[r2SCAN] ScAu5 (C2/m, #12): lightness (L*) = 75, CIE a* = 10, CIE b* = 3, chroma C* = 10
[r2SCAN] CrCo2Ni (P4/mmm): lightness (L*) = 87, CIE a* = -2, CIE b* = 0.00, chroma C* = 2
[r2SCAN] Hf3Pd2AuAl3 (P-62m, #189): lightness (L*) = 78, CIE a* = 5, CIE b* = -4, chroma C* = 6
[r2SCAN] CaIr12B6 (R-3m, #166): lightness (L*) = 80, CIE a* = 1, CIE b* = 1, chroma C* = 1
[r2SCAN] zinc metal (C2/m, #12): lightness (L*) = 90, CIE a* = 0.00, CIE b* = -5, chroma C* = 5
[r2SCAN] Ca5AgZn2 (I4/mcm, #140): lightness (L*) = 89, CIE a* = 0.00, CIE b* = -1, chroma C* = 1
[r2SCAN] V6RhAu (Pm-3, #200): lightness (L*) = 85, CIE a* = -2, CIE b* = 5, chroma C* = 6
[r2SCAN] YMgNi (C2/m, #12): lightness (L*) = 79, CIE a* = 3, CIE b* = 1, chroma C* = 4
[r2SCAN] Sc3MoAl8 (R3m, #160): lightness (L*) = 80, CIE a* = 1, CIE b* = 1, chroma C* = 1
[r2SCAN] LiHg3 (P6_3/mmc, #194): lightness (L*) = 90, CIE a* = -1, CIE b* = 0.00, chroma C* = 1
[r2SCAN] Ti2AuIn (P4/mmm): lightness (L*) = 74, CIE a* = -1, CIE b* = 2, chroma C* = 2
[r2SCAN+rVV10] PdAuTe4 (C2/m, #12): lightness (L*) = 91, CIE a* = -1, CIE b* = 5, chroma C* = 5